First-principles data

With the RPA on the rivals' mixture (on r²SCAN's orbitals), we obtain for orthorhombic CaC2 (Cmcm, No. 63) an energy above the rivals' mixture by the RPA of 203 meV per atom.